Simulation summary

When orthorhombic Cl2Ge2S in Cmcm, No. 63 is calculated with r2SCAN+rVV10, the unit-cell volume is 559.0 Å³ and the number of formula units Z is 4.
We ran MS0 on NbNO in I41md and found that its unit-cell volume is 158.1 Å³ and its number of atoms in the cell is 12.
We ran LDA on rock-salt InAs in Fm-3m and found that its unit-cell volume (Z = 4) is 180.0 Å³.
When tetragonal Ba24O40Sn7Ti in I-4m2, No. 119 is calculated with HSE06, the unit-cell volume is 2645 Å³ and the number of formula units Z is 2.
When hexagonal FMgNZn in P-6m2, No. 187 is calculated with PBE, the unit-cell volume is 49.44 Å³ and the number of formula units Z is 1.
When hexagonal BiHf6Sb in P-6m2, No. 187 is calculated with SevenNet-l3i5 (machine-learned potential), the unit-cell volume (8 atoms) is 177.9 Å³ and the volume per atom is 22.23 Å³.
We ran PET-OMAD-S (machine-learned potential) on cubic Cl6Tl2W in Fm-3m, No. 225 and found that its unit-cell volume (Z = 4) is 905.5 Å³.
We ran r2SCAN on tetragonal NNi2PtZn in P4/mmm, No. 123 and found that its unit-cell volume (5 atoms) is 56.48 Å³ and its volume per atom is 11.30 Å³.
We ran r2SCAN+rVV10 on La7RuCl12 in R-3 and found that its unit-cell volume (hexagonal axes, 60 atoms) is 1891 Å³.
When tetragonal ordered Cd0.5Hg0.5S in P-4m2, No. 115 is calculated with r2SCAN, the unit-cell volume (8 atoms) is 205.7 Å³.
When rock-salt CdS is calculated with HSE06, the unit-cell volume is 162.2 Å³ and the number of atoms in the cell is 8.
When monoclinic Ba4InScSe10Y2 in Cm, No. 8 is calculated with PBEsol, the unit-cell volume is 1026 Å³ and the number of atoms in the cell is 36.